r²SCAN gives EuIn (P4/mmm) a L* (CIELAB colour) of 81, a CIE a* of 0.00, a yellowness (b*) of -6 and a chroma C* of 6. r²SCAN gives CaAg₂O₄ (I4₁/a) a mean atomic volume of 13 Å³ per atom. r2SCAN with spin–orbit coupling predicts that valence-band holes in Ca₂GaAlO₅ (Ima2) has a peak τ-scaled power factor σS²/τ at 300 K of 8.2 ×10¹⁰ W/(m K² s), a peak τ-scaled power factor σS²/τ at 600 K of 16 ×10¹⁰ W/(m K² s) and a peak τ-scaled power factor σS²/τ at 900 K of 24 ×10¹⁰ W/(m K² s). HSE06 with spin–orbit coupling predicts that electrons in the conduction band of orthorhombic silver tantalate (Cmcm) has a thermopower at 600 K for a doping level of 1e+18 cm⁻³ of -655 μV K⁻¹, a thermopower at 600 K for a doping level of 1e+19 cm⁻³ of -458 μV K⁻¹, a thermopower at 600 K for a doping level of 1e+20 cm⁻³ of -271 μV K⁻¹ and a thermopower at 600 K for a doping level of 1e+21 cm⁻³ of -111 μV K⁻¹. r²SCAN gives ZnSn₄ (I4/mmm) an ε′(633 nm) of -32 and an imaginary dielectric function ε2(633 nm) of 11. r2SCAN with HSE06 band edges gives the Zr₅Si₃/Ga₂AsSb(110) interface (remark: this method failed a lab check: a barrier's change between two contacts on one III–V crystal; this method failed a lab check: a barrier's change between two nitrides or other such compounds on Si or Ge) an n-type Schottky barrier height of 0.141 eV and a p-type Schottky barrier height of 0.271 eV. HSE gives Cu₂CoSiO₅ (C2/m) a high-frequency relative permittivity of 3.60, an index of refraction of 1.90, a linear birefringence of 0.081, a sub-gap reflectivity R of 0.096 and an electronic dipole polarizability of 11.4 Å³ per formula unit. r²SCAN gives Ce₃MgAlS₇ (P6₃) (calculated at 600 K) a phonon frequency at 50% of cumulative κ_lat (grain size 100 nm) of 40 cm^-1 and a phonon frequency at 90% of cumulative κ_lat (grain size 100 nm) of 164 cm^-1.